1. Ga3NPAs (#156): r²SCAN cell volume V 215.2 Å³, number of atoms in the cell 12
2. CdIn7 (#225): GAM cell volume V (32 atoms) 865.1 Å³
3. LiRh4AlGe2 (#123): r²SCAN cell volume V (8 atoms) 104.6 Å³
4. FePbGe (#57): MACE-MPA-0 (machine-learned potential) cell volume V (Z = 4) 225.1 Å³